| formula | symmetry | functional | result |
|---|---|---|---|
| CdMg4O5 | I-4 | r2SCAN | unit-cell volume (20 atoms) 252.0 Å³ |
| tetragonal Hf<sub>4</sub>VGa<sub>3</sub> | I4/mcm, No. 140 | PBEsol | unit-cell volume (32 atoms) 563.1 Å³; volume per atom 17.60 Å³ |
| Y2Sc2AlN5 | R-3m | PBEsol | unit-cell volume (hexagonal axes, Z = 3) 355.2 Å³ |
| orthorhombic ZrRhPdCu | Pmmm, No. 47 | OFR2 | unit-cell volume (4 atoms) 59.40 Å³; volume per atom 14.85 Å³ |
| GdPtSn | P-62m | PBE | unit-cell volume (Z = 3) 201.9 Å³ |
| cementite-type Cr<sub>3</sub>C | - | r2SCAN | unit-cell volume 152.9 Å³; number of formula units Z 4 |
| double perovskite Sr2AlTaO6 | Fm-3m | PBE0 | unit-cell volume (Z = 4) 470.8 Å³ |
| rhombohedral PbLaZnNbO<sub>6</sub> | R3, No. 146 | SevenNet-0 (machine-learned potential) | unit-cell volume (hexagonal axes) 409.3 Å³; number of atoms in the cell 30 |